DFT results

cubic ScHfNi4 (F-43m, no. 216)
functional: DFT (r2SCAN)
states at the Fermi level per eV per atom of its element (Sc 3d): 0.49
states at the Fermi level per eV per atom of its element (Hf 5d): 0.60
states at the Fermi level per eV per atom of its element (Ni 3d): 0.50

Y3Fe2Ru4 (P-1)
functional: DFT (r2SCAN)
states at the Fermi level per eV per atom of its element (Y 4d): 0.41
states at the Fermi level per eV per atom of its element (Fe 3d): 0.62
states at the Fermi level per eV per atom of its element (Ru 4d): 1.04

Ba2Pt4ZnIn3 (P-4m2)
functional: DFT (r2SCAN)
states at the Fermi level per eV per atom of its element (Ba 5d): 0.47
states at the Fermi level per eV per atom of its element (Pt 5d): 0.26
states at the Fermi level per eV per atom of its element (Zn 3d): 0.007
states at the Fermi level per eV per atom of its element (In 5s): 0.10
states at the Fermi level per eV per atom of its element (In 5p): 0.61

tetragonal La3GaO (P4/mmm, no. 123)
functional: DFT (r2SCAN)
states at the Fermi level per eV per atom of its element (La 5d): 1.00
states at the Fermi level per eV per atom of its element (La 4f): 0.17
states at the Fermi level per eV per atom of its element (Ga 4s): 0.051
states at the Fermi level per eV per atom of its element (Ga 4p): 0.63
states at the Fermi level per eV per atom of its element (O 2p): 0.052

orthorhombic BiTi8O7 (Cmmm, no. 65)
functional: DFT (r2SCAN)
states at the Fermi level per eV per atom of its element (Bi 6s): 0.014
states at the Fermi level per eV per atom of its element (Bi 6p): 0.12
states at the Fermi level per eV per atom of its element (Ti 3d): 0.79
states at the Fermi level per eV per atom of its element (O 2p): 0.053

Sc2CuZn (Fm-3m)
functional: DFT (r2SCAN)
states at the Fermi level per eV per atom of its element (Sc 3d): 0.91
states at the Fermi level per eV per atom of its element (Cu 3d): 0.14
states at the Fermi level per eV per atom of its element (Zn 3d): 0.013

CaPt2Sn (P63/mmc)
functional: DFT (r2SCAN)
states at the Fermi level per eV per atom of its element (Ca 3d): 0.32
states at the Fermi level per eV per atom of its element (Pt 5d): 0.30
states at the Fermi level per eV per atom of its element (Sn 5s): 0.053
states at the Fermi level per eV per atom of its element (Sn 5p): 0.74

monoclinic Sr6AgAu2N (P21/c, no. 14)
functional: DFT (r2SCAN)
states at the Fermi level per eV per atom of its element (Sr 4d): 0.54
states at the Fermi level per eV per atom of its element (Ag 4d): 0.015
states at the Fermi level per eV per atom of its element (Au 5d): 0.027
states at the Fermi level per eV per atom of its element (N 2p): 0.20